r2SCAN meta-GGA predicts that Ba2Pt4AgGa3 (P-4m2) (remark: metallic, and in good metals electrons carry most of the heat) has a bulk over shear modulus of 5.76, a longitudinal sound speed of 3.30 km/s, a transverse sound speed of 1.24 km/s, a mean sound speed of 1.41 km/s, a Debye temperature of 151 K and a minimum lattice thermal conductivity of 0.42 W/(m K).
r2SCAN meta-GGA predicts that MgFe2Al9 (P6/mmm) (remark: metallic, and in good metals electrons carry most of the heat) has a bulk over shear modulus of 1.32, a longitudinal sound speed of 6.89 km/s, a transverse sound speed of 4.22 km/s, a mean sound speed of 4.66 km/s, a Debye temperature of 551 K and a minimum lattice thermal conductivity of 1.3 W/(m K).